Calculated properties

Task: estimate the PBEsol result for TaMoN (R3m).
Answer: conventional cell volume (hexagonal axes, 9 atoms) 112.2 Å³ and volume per atom 12.46 Å³

Task: estimate the PBEsol result for orthorhombic Hf3NbN4 (Pmm2, #25).
Answer: conventional cell volume (Z = 1) 91.45 Å³

Task: estimate the PBE result for In2AlPSb2 (Cm).
Answer: conventional cell volume 730.3 Å³ and number of atoms in the cell 24

Q: What does PBEsol give for orthorhombic Fe5Ge2 (Ibam, #72)?
A: The conventional cell volume is 332.1 Å³ and the number of formula units Z is 4.

Task: estimate the r2SCAN+rVV10 result for triclinic C17H11NO (P-1, #2).
Answer: conventional cell volume (60 atoms) 573.6 Å³

Q: What does r²SCAN give for tetragonal lithium niobate (LiNbO3) (I4/mcm, #140)?
A: The conventional cell volume is 692.8 Å³ and the number of atoms in the cell is 40.

Task: estimate the PBEsol result for cubic NiHf2 (Fm-3m, #225).
Answer: conventional cell volume (Z = 4) 230.3 Å³

Q: What does r2SCAN+U give for triclinic Cs3K2BaNi6O12 (P-1, #2)?
A: The conventional cell volume is 815.5 Å³ and the number of formula units Z is 2.

Task: estimate the r²SCAN result for hexagonal TiRhGe (P-62m, #189).
Answer: conventional cell volume 135.6 Å³ and number of formula units Z 3

Task: estimate the r²SCAN result for hexagonal Mg3Pt3Al2 (P6_3/mcm, #193).
Answer: conventional cell volume 264.0 Å³, number of formula units Z 2 and volume per atom 16.50 Å³

Q: What does r²SCAN give for Y2Ga6As3N5 (Amm2)?
A: The conventional cell volume (Z = 2) is 521.0 Å³ and the volume per atom is 16.28 Å³.

Q: What does r2SCAN+rVV10 give for tetragonal Cs2HfCl4Br2 (I4/mmm, #139)?
A: The conventional cell volume (Z = 2) is 572.8 Å³ and the volume per atom is 31.82 Å³.